compound & symmetry & functional & result & observed \\
\hline
Nb$_2$CrPd$_9$ & No. 123 & r2SCAN with spin–orbit coupling & magnetic anisotropy constant -0.17 MJ/m³; spin magnetisation 0.28 T & - \\
Co$_3$Pt & No. 65 & r2SCAN with spin–orbit coupling & magnetic anisotropy constant 3.03 MJ/m³; magnetic anisotropy energy 0.31 meV per magnetic atom; magnetic anisotropy field 5.2 T; magnetic hardness parameter 1.33; bound on the energy product 432 kJ/m³; spin magnetisation 1.47 T & Co3Pt (phase not stated): magnetic anisotropy constant = 2 MJ/m³ (chemically ordered), saturation magnetisation = 1.382 T \\